Calculated properties

YCu2Au4Al (R-3m) was studied in DFT-r2SCAN, where its plasma frequency equals 5.84 eV, its root-mean-square Fermi velocity equals 7.79 ×10⁵ m/s, its figure of merit ρ_0λ equals 12.0 ×10⁻¹⁶ Ω m², its lowest Drude plasma frequency equals 4.82 eV, its Drude plasma energy (maximum over directions) equals 6.29 eV and its figure of merit ρλ along the optimal transport axis equals 10.7 ×10⁻¹⁶ Ω m². Within DFT-r2SCAN, MnRh3Ga4 (P4/mmm) is found to have a plasma frequency of 4.08 eV, a root-mean-square Fermi velocity of 5.73 ×10⁵ m/s, a figure of merit ρ_0λ of 19.3 ×10⁻¹⁶ Ω m², a lowest Drude plasma frequency of 3.95 eV, a Drude plasma energy (maximum over directions) of 4.32 eV and a figure of merit ρλ along the optimal transport axis of 17.5 ×10⁻¹⁶ Ω m². Ti3PtO (Cmcm) was studied in DFT-r2SCAN, where its plasma frequency equals 3.09 eV, its root-mean-square Fermi velocity equals 2.67 ×10⁵ m/s, its figure of merit ρ_0λ equals 14.7 ×10⁻¹⁶ Ω m², its lowest Drude plasma frequency equals 2.32 eV, its Drude plasma energy (maximum over directions) equals 3.70 eV and its figure of merit ρλ along the optimal transport axis equals 11.1 ×10⁻¹⁶ Ω m². Within DFT-r2SCAN, SrZnGa (Imm2) is found to have a plasma frequency of 3.35 eV, a root-mean-square Fermi velocity of 5.01 ×10⁵ m/s, a figure of merit ρ_0λ of 24.1 ×10⁻¹⁶ Ω m², a lowest Drude plasma frequency of 3.01 eV, a Drude plasma energy (maximum over directions) of 3.71 eV and a figure of merit ρλ along the optimal transport axis of 21.1 ×10⁻¹⁶ Ω m². BaPt2In5 (Immm) was studied in DFT-r2SCAN, where its plasma frequency equals 4.44 eV, its root-mean-square Fermi velocity equals 8.36 ×10⁵ m/s, its figure of merit ρ_0λ equals 22.3 ×10⁻¹⁶ Ω m², its lowest Drude plasma frequency equals 3.78 eV, its Drude plasma energy (maximum over directions) equals 5.04 eV and its figure of merit ρλ along the optimal transport axis equals 17.4 ×10⁻¹⁶ Ω m². Within DFT-r2SCAN, CaLa3Mg2 (P4/mmm) is found to have a plasma frequency of 2.18 eV, a root-mean-square Fermi velocity of 3.16 ×10⁵ m/s, a figure of merit ρ_0λ of 36.0 ×10⁻¹⁶ Ω m², a lowest Drude plasma frequency of 0.85 eV, a Drude plasma energy (maximum over directions) of 2.60 eV and a figure of merit ρλ along the optimal transport axis of 26.0 ×10⁻¹⁶ Ω m². Within DFT-r2SCAN, MgAg2Sn (P4/mmm) is found to have a plasma frequency of 6.75 eV, a root-mean-square Fermi velocity of 10.7 ×10⁵ m/s, a figure of merit ρ_0λ of 12.1 ×10⁻¹⁶ Ω m², a lowest Drude plasma frequency of 4.64 eV, a Drude plasma energy (maximum over directions) of 7.60 eV and a figure of merit ρλ along the optimal transport axis of 9.93 ×10⁻¹⁶ Ω m². Within DFT-r2SCAN, Y2Zn2Te (R-3m) is found to have a plasma frequency of 3.22 eV, a root-mean-square Fermi velocity of 3.50 ×10⁵ m/s, a figure of merit ρ_0λ of 18.9 ×10⁻¹⁶ Ω m², a lowest Drude plasma frequency of 2.54 eV, a Drude plasma energy (maximum over directions) of 3.52 eV and a figure of merit ρλ along the optimal transport axis of 16.1 ×10⁻¹⁶ Ω m². Within DFT-r2SCAN, Ca3Zn3Si (C2/m) is found to have a plasma frequency of 3.05 eV, a root-mean-square Fermi velocity of 3.96 ×10⁵ m/s, a figure of merit ρ_0λ of 23.0 ×10⁻¹⁶ Ω m², a lowest Drude plasma frequency of 2.07 eV, a Drude plasma energy (maximum over directions) of 3.72 eV and a figure of merit ρλ along the optimal transport axis of 15.7 ×10⁻¹⁶ Ω m². Cu5Sn (C2/m) was studied in DFT-r2SCAN, where its plasma frequency equals 7.90 eV, its root-mean-square Fermi velocity equals 10.5 ×10⁵ m/s, its figure of merit ρ_0λ equals 8.48 ×10⁻¹⁶ Ω m², its lowest Drude plasma frequency equals 7.47 eV, its Drude plasma energy (maximum over directions) equals 8.22 eV and its figure of merit ρλ along the optimal transport axis equals 8.19 ×10⁻¹⁶ Ω m². Within DFT-r2SCAN, WFeP (Pnma) is found to have a plasma frequency of 1.33 eV, a root-mean-square Fermi velocity of 1.41 ×10⁵ m/s, a figure of merit ρ_0λ of 45.1 ×10⁻¹⁶ Ω m², a lowest Drude plasma frequency of 1.16 eV, a Drude plasma energy (maximum over directions) of 1.53 eV and a figure of merit ρλ along the optimal transport axis of 41.4 ×10⁻¹⁶ Ω m². Within DFT-r2SCAN, ZrCuAgZn (F-43m) is found to have a plasma frequency of 4.13 eV, a root-mean-square Fermi velocity of 5.35 ×10⁵ m/s and a figure of merit ρ_0λ of 16.3 ×10⁻¹⁶ Ω m². Ni4IrSn (C2/m) was studied in DFT-r2SCAN, where its plasma frequency equals 3.41 eV, its root-mean-square Fermi velocity equals 2.76 ×10⁵ m/s, its figure of merit ρ_0λ equals 12.8 ×10⁻¹⁶ Ω m², its lowest Drude plasma frequency equals 2.77 eV, its Drude plasma energy (maximum over directions) equals 3.71 eV and its figure of merit ρλ along the optimal transport axis equals 10.9 ×10⁻¹⁶ Ω m². LaAg2Sn2 (P4/nmm) was studied in DFT-r2SCAN, where its plasma frequency equals 3.81 eV, its root-mean-square Fermi velocity equals 5.31 ×10⁵ m/s, its figure of merit ρ_0λ equals 19.4 ×10⁻¹⁶ Ω m², its lowest Drude plasma frequency equals 3.05 eV, its Drude plasma energy (maximum over directions) equals 4.14 eV and its figure of merit ρλ along the optimal transport axis equals 16.9 ×10⁻¹⁶ Ω m². La3NiPt2Sn3 (P-62m) was studied in DFT-r2SCAN, where its plasma frequency equals 2.44 eV, its root-mean-square Fermi velocity equals 4.07 ×10⁵ m/s, its figure of merit ρ_0λ equals 35.2 ×10⁻¹⁶ Ω m², its lowest Drude plasma frequency equals 2.07 eV, its Drude plasma energy (maximum over directions) equals 3.05 eV and its figure of merit ρλ along the optimal transport axis equals 23.1 ×10⁻¹⁶ Ω m². Mg4RuIrSn2 (P-6m2) was studied in DFT-r2SCAN, where its plasma frequency equals 4.50 eV, its root-mean-square Fermi velocity equals 4.95 ×10⁵ m/s, its figure of merit ρ_0λ equals 14.0 ×10⁻¹⁶ Ω m², its lowest Drude plasma frequency equals 2.97 eV, its Drude plasma energy (maximum over directions) equals 5.10 eV and its figure of merit ρλ along the optimal transport axis equals 12.7 ×10⁻¹⁶ Ω m². manganese distannide (I4/mcm) was studied in DFT-r2SCAN, where its plasma frequency equals 3.93 eV, its root-mean-square Fermi velocity equals 5.81 ×10⁵ m/s, its figure of merit ρ_0λ equals 19.7 ×10⁻¹⁶ Ω m², its lowest Drude plasma frequency equals 2.84 eV, its Drude plasma energy (maximum over directions) equals 4.37 eV and its figure of merit ρλ along the optimal transport axis equals 15.7 ×10⁻¹⁶ Ω m². Within DFT-r2SCAN, Cr5Te2Se6 (C2/m) is found to have a plasma frequency of 1.97 eV, a root-mean-square Fermi velocity of 3.14 ×10⁵ m/s, a figure of merit ρ_0λ of 44.0 ×10⁻¹⁶ Ω m², a lowest Drude plasma frequency of 1.77 eV, a Drude plasma energy (maximum over directions) of 2.16 eV and a figure of merit ρλ along the optimal transport axis of 37.4 ×10⁻¹⁶ Ω m². Within DFT-r2SCAN, Ca2Co2Sn2C (C2/m) is found to have a plasma frequency of 2.83 eV, a root-mean-square Fermi velocity of 4.03 ×10⁵ m/s, a figure of merit ρ_0λ of 26.3 ×10⁻¹⁶ Ω m², a lowest Drude plasma frequency of 1.65 eV, a Drude plasma energy (maximum over directions) of 3.86 eV and a figure of merit ρλ along the optimal transport axis of 14.0 ×10⁻¹⁶ Ω m². VCo6Ga (P4/mmm) was studied in DFT-r2SCAN, where its plasma frequency equals 3.69 eV, its root-mean-square Fermi velocity equals 2.67 ×10⁵ m/s, its figure of merit ρ_0λ equals 11.2 ×10⁻¹⁶ Ω m², its lowest Drude plasma frequency equals 3.37 eV, its Drude plasma energy (maximum over directions) equals 3.84 eV and its figure of merit ρλ along the optimal transport axis equals 10.4 ×10⁻¹⁶ Ω m². La2Rh3IrSn4 (P-4m2) was studied in DFT-r2SCAN, where its plasma frequency equals 3.92 eV, its root-mean-square Fermi velocity equals 4.52 ×10⁵ m/s, its figure of merit ρ_0λ equals 15.3 ×10⁻¹⁶ Ω m², its lowest Drude plasma frequency equals 2.49 eV, its Drude plasma energy (maximum over directions) equals 4.47 eV and its figure of merit ρλ along the optimal transport axis equals 11.9 ×10⁻¹⁶ Ω m². Within DFT-r2SCAN, Rh6BSb2 (C2/m) is found to have a plasma frequency of 2.47 eV, a root-mean-square Fermi velocity of 2.16 ×10⁵ m/s, a figure of merit ρ_0λ of 18.6 ×10⁻¹⁶ Ω m², a lowest Drude plasma frequency of 2.36 eV, a Drude plasma energy (maximum over directions) of 2.65 eV and a figure of merit ρλ along the optimal transport axis of 16.4 ×10⁻¹⁶ Ω m². Within DFT-r2SCAN, RhZnIn (Cmcm) is found to have a plasma frequency of 5.52 eV, a root-mean-square Fermi velocity of 6.56 ×10⁵ m/s, a figure of merit ρ_0λ of 11.2 ×10⁻¹⁶ Ω m², a lowest Drude plasma frequency of 3.74 eV, a Drude plasma energy (maximum over directions) of 6.51 eV and a figure of merit ρλ along the optimal transport axis of 8.80 ×10⁻¹⁶ Ω m². Within r²SCAN+rVV10, La5Bi4Se (Immm) is found to have a plasma frequency of 2.53 eV, a root-mean-square Fermi velocity of 5.31 ×10⁵ m/s, a figure of merit ρ_0λ of 42.3 ×10⁻¹⁶ Ω m², a lowest Drude plasma frequency of 2.23 eV, a Drude plasma energy (maximum over directions) of 2.69 eV and a figure of merit ρλ along the optimal transport axis of 37.9 ×10⁻¹⁶ Ω m². Within DFT-r2SCAN, Sc2Mn2Fe15 (R-3m) is found to have a plasma frequency of 3.37 eV, a root-mean-square Fermi velocity of 2.85 ×10⁵ m/s, a figure of merit ρ_0λ of 18.0 ×10⁻¹⁶ Ω m², a lowest Drude plasma frequency of 3.20 eV, a Drude plasma energy (maximum over directions) of 3.68 eV and a figure of merit ρλ along the optimal transport axis of 15.1 ×10⁻¹⁶ Ω m². Ni6Ge2As (P-62m) was studied in DFT-r2SCAN, where its plasma frequency equals 3.92 eV, its root-mean-square Fermi velocity equals 5.70 ×10⁵ m/s, its figure of merit ρ_0λ equals 19.1 ×10⁻¹⁶ Ω m², its lowest Drude plasma frequency equals 3.72 eV, its Drude plasma energy (maximum over directions) equals 4.01 eV and its figure of merit ρλ along the optimal transport axis equals 17.5 ×10⁻¹⁶ Ω m². niobium hemicarbide (P-3m1) was studied in DFT-r2SCAN, where its plasma frequency equals 3.10 eV, its root-mean-square Fermi velocity equals 4.51 ×10⁵ m/s, its figure of merit ρ_0λ equals 25.4 ×10⁻¹⁶ Ω m², its lowest Drude plasma frequency equals 3.01 eV, its Drude plasma energy (maximum over directions) equals 3.28 eV and its figure of merit ρλ along the optimal transport axis equals 23.1 ×10⁻¹⁶ Ω m². Within DFT-r2SCAN, TiTa2Nb3 (C2/m) is found to have a plasma frequency of 4.78 eV, a root-mean-square Fermi velocity of 3.25 ×10⁵ m/s, a figure of merit ρ_0λ of 7.76 ×10⁻¹⁶ Ω m², a lowest Drude plasma frequency of 4.43 eV, a Drude plasma energy (maximum over directions) of 5.20 eV and a figure of merit ρλ along the optimal transport axis of 7.04 ×10⁻¹⁶ Ω m². Within DFT-r2SCAN, Sc8PTe3Se3 (R-3m) is found to have a plasma frequency of 2.21 eV, a root-mean-square Fermi velocity of 3.30 ×10⁵ m/s, a figure of merit ρ_0λ of 36.0 ×10⁻¹⁶ Ω m², a lowest Drude plasma frequency of 1.49 eV, a Drude plasma energy (maximum over directions) of 2.49 eV and a figure of merit ρλ along the optimal transport axis of 28.2 ×10⁻¹⁶ Ω m². Y2PtAl3 (R-3m) was studied in DFT-r2SCAN, where its plasma frequency equals 4.10 eV, its root-mean-square Fermi velocity equals 4.88 ×10⁵ m/s, its figure of merit ρ_0λ equals 15.5 ×10⁻¹⁶ Ω m², its lowest Drude plasma frequency equals 3.92 eV, its Drude plasma energy (maximum over directions) equals 4.42 eV and its figure of merit ρλ along the optimal transport axis equals 13.1 ×10⁻¹⁶ Ω m². Au2Al (Cmc21) was studied in DFT-r2SCAN, where its plasma frequency equals 3.80 eV, its root-mean-square Fermi velocity equals 7.18 ×10⁵ m/s, its figure of merit ρ_0λ equals 27.1 ×10⁻¹⁶ Ω m², its lowest Drude plasma frequency equals 3.49 eV, its Drude plasma energy (maximum over directions) equals 4.19 eV and its figure of merit ρλ along the optimal transport axis equals 23.0 ×10⁻¹⁶ Ω m². Within r²SCAN+rVV10, Sr3La4Te8 (C2/m) is found to have a plasma frequency of 2.70 eV, a root-mean-square Fermi velocity of 5.69 ×10⁵ m/s, a figure of merit ρ_0λ of 38.5 ×10⁻¹⁶ Ω m², a lowest Drude plasma frequency of 2.49 eV, a Drude plasma energy (maximum over directions) of 2.84 eV and a figure of merit ρλ along the optimal transport axis of 35.6 ×10⁻¹⁶ Ω m².